{"formula": "AgCd2GaTe4", "sg": "I-42m", "xc": "r²SCAN+rVV10", "unit-cell volume (16 atoms) [Å³]": 517.4, "volume per atom [Å³]": 32.34}
{"formula": "HgInAsSe", "sg": "No. 115", "xc": "r²SCAN+rVV10", "unit-cell volume (Z = 2) [Å³]": 229.8, "volume per atom [Å³]": 28.72}
{"formula": "LuSc3B8", "sg": "No. 191", "xc": "HSE", "unit-cell volume (Z = 1) [Å³]": 123.4, "volume per atom [Å³]": 10.29}
{"formula": "TiGeO4", "sg": "No. 65", "xc": "GGA-PBEsol", "unit-cell volume [Å³]": 119.2, "number of formula units Z": 2}
{"formula": "MgY2ScP", "sg": "No. 123", "xc": "HISS", "unit-cell volume (5 atoms) [Å³]": 140.7, "volume per atom [Å³]": 28.14}
{"formula": "BaAcAlS4", "sg": "No. 11", "xc": "r²SCAN+rVV10", "unit-cell volume [Å³]": 370.7, "number of atoms in the cell": 14, "volume per atom [Å³]": 26.48}
{"formula": "FeP4", "sg": "C2221", "xc": "r²SCAN", "unit-cell volume (20 atoms) [Å³]": 281.5, "volume per atom [Å³]": 14.08}
{"formula": "SnCd2F6", "sg": "No. 139", "xc": "PET-MAD-S 1.6 (machine-learned potential)", "unit-cell volume (18 atoms) [Å³]": 251.9}
{"formula": "AgNi3Cu3Al", "sg": "No. 160", "xc": "r²SCAN", "unit-cell volume (hexagonal axes) [Å³]": 288.1, "number of formula units Z": 3}
{"formula": "ilmenite-type CuVO3", "sg": "R-3", "xc": "r²SCAN+U", "unit-cell volume (hexagonal axes) [Å³]": 296.1, "number of atoms in the cell": 30}
{"formula": "Cs2Cu2TiSe4", "sg": "No. 132", "xc": "PET-MAD-S 1.6 (machine-learned potential)", "unit-cell volume (Z = 2) [Å³]": 494.7, "volume per atom [Å³]": 27.48}
{"formula": "Al2B3P5", "sg": "Cm", "xc": "GGA-PBEsol", "unit-cell volume [Å³]": 295.0, "number of atoms in the cell": 20}
{"formula": "Ga5AlN4P2", "sg": "No. 156", "xc": "BEEF-vdW", "unit-cell volume [Å³]": 173.5, "number of formula units Z": 1}
{"formula": "AgLaO2", "sg": "No. 141", "xc": "r²SCAN", "unit-cell volume (Z = 4) [Å³]": 267.8}
{"formula": "Ti4Ge2N3", "sg": "No. 64", "xc": "r²SCAN", "unit-cell volume (Z = 4) [Å³]": 429.8}
{"formula": "Cs2RbAgI4", "sg": "No. 121", "xc": "r²SCAN+rVV10", "unit-cell volume (Z = 2) [Å³]": 688.8}